First-principles data

MoGeAs (space group C2/m, no. 12) by r2SCAN => volume of the unit cell (Z = 4) 202.6 Å³
Co3ZnGa3 (space group Pmm2, no. 25) by r2SCAN => volume of the unit cell (Z = 11) 988.7 Å³
CsCuS (space group Cmcm, no. 63) by HSE06 => volume of the unit cell (Z = 4) 415.7 Å³, volume per atom 34.64 Å³
Sr2PdCu (space group R3m) by HSE06 => volume of the unit cell (hexagonal axes, 12 atoms) 395.1 Å³
CdHgTe2 (space group P3m1, no. 156) by Stillinger-Weber (force field) => volume of the unit cell 135.4 Å³, number of formula units Z 1, volume per atom 33.84 Å³
Y2AsPO8 (space group I-4m2, no. 119) by rSCAN => volume of the unit cell (Z = 2) 300.1 Å³
NiAu3 (space group I4/mmm, no. 139) by EAM (force field) => volume of the unit cell 124.9 Å³, number of atoms in the cell 8
KNaSn2Bi2 (space group P4mm, no. 99) by vdW-DF2 => volume of the unit cell 250.8 Å³, number of atoms in the cell 6
Y3GeN2 (space group P63/mmc) by r2SCAN => volume of the unit cell (12 atoms) 211.7 Å³
Ga2SeS (space group P-6m2, no. 187) by rev-vdW-DF2 => volume of the unit cell 187.0 Å³, number of formula units Z 2
MoSi2-type AlAu2 by MACE-MPA-0 (machine-learned potential) => volume of the unit cell (6 atoms) 101.6 Å³, volume per atom 16.93 Å³
Sc2Ti6AsP3 (space group Amm2, no. 38) by r2SCAN => volume of the unit cell 383.4 Å³, number of formula units Z 2
MnRu5 (space group Amm2) by PBEsol => volume of the unit cell (12 atoms) 154.6 Å³
InGaTe2 (space group P-6m2, no. 187) by PBE+D3(BJ) => volume of the unit cell (8 atoms) 259.2 Å³
PdPt2Te6 (space group R-3, no. 148) by PET-OMAD-S (machine-learned potential) => volume of the unit cell (hexagonal axes) 648.6 Å³, number of formula units Z 3
Zr3TiTa4Si4 (space group I4mm, no. 107) by PBEsol => volume of the unit cell 417.5 Å³, number of formula units Z 2